First-principles data

- TiB (Pnma, orthorhombic), at 600 K: r²SCAN (remark: metallic, and in good metals electrons carry most of the heat; by r2SCAN, their part is 46 W/(m K) at 300 K; the lattice part leaves out scattering by electrons, so may be too high) κph ∥ a 32 W/mK, b-axis lattice thermal conductivity 37 W/mK, κ_lat (c axis) 27 W/mK
- Sr3MnTi2O9 (P-3m1), at 300 K: r2SCAN+U phononic part of the thermal conductivity 7.7 W/mK, lattice thermal conductivity κl in the absence of isotopic disorder 7.7 W/mK, lattice thermal conductivity including grain-boundary scattering (100 nm grains) 6.6 W/mK, phonon thermal diffusivity Dph 2.7 mm²/s, CV 2.83 MJ/(m³ K), heat-capacity-weighted anharmonic linewidth-to-frequency ratio in percent 2.8
- Tl2VIBr5 (Imm2, orthorhombic): r2SCAN+U+rVV10 electron effective mass along the a axis 0.92 m₀, b-axis electron effective mass 1.9 m₀
- SrAl2 (P4/nmm, tetragonal): r²SCAN mean imaginary dielectric constant ε₂ due to interband transitions at wavelengths of 800 to 2500 nm 18
- Sc4CoRu3C8 (I-42m, tetragonal): PBEsol volume 11.0 A^3/atom
- WMnIr2 (P4/mmm): r2SCAN + spin-orbit coupling spin magnetisation 0.33 T
- zinc-blende AlAs (F-43m), Sn substituting for Al, 25% Sn: PBEsol (remark: doubtful) total spin magnetic moment of the cell 0.118 Bohr magnetons, maximum site-projected spin moment 0.021 Bohr magnetons
- TaC(110)–Cu(001) interface: r2SCAN+rVV10 interfacial work of separation 3.61 J/m^2, min(W_sep, 2γ_metal) 3.61 J/m^2, contact angle 38 °, film–substrate separation 1.89 Å
- Ca3Zn2Sn4 (C2/m), (001) surface, ending in ZnSn over Ca: r²SCAN electron work function 4.35 eV
- NdCoSi3 (I4mm, tetragonal): r²SCAN formation energy -0.61 eV/atom
- BaSrAuP (F-43m, cubic), at 300 K: r2SCAN+rVV10 size of cubic forces relative to harmonic forces in per cent for classical thermal motion 23, four-phonon percentage of the total scattering rate of heat-carrying phonons 11, coherences' conductivity κC as a percentage of total lattice thermal conductivity 10
- Nb2Ni7(0 0 1) (C2/m, monoclinic), 17.6 Å film: r²SCAN D(E) averaged from about 0.2 eV below to about 0.2 eV above EF 0.831 states/eV per atom